{"compound": "Y3Co4B4N3", "space_group": "I4/mmm, tetragonal", "method": "r²SCAN", "DOS at the Fermi level [per eV per atom]": 0.22}
{"compound": "TiRhIrPt", "space_group": "Pmmm, orthorhombic", "method": "r²SCAN", "DOS at the Fermi level [per eV per atom]": 0.43}
{"compound": "CrNi3As4", "space_group": "P2/m, monoclinic", "method": "r²SCAN", "DOS at the Fermi level [per eV per atom]": 0.44}
{"compound": "Fe5Ga", "space_group": "C2/m, monoclinic", "method": "r²SCAN", "DOS at the Fermi level [per eV per atom]": 0.47}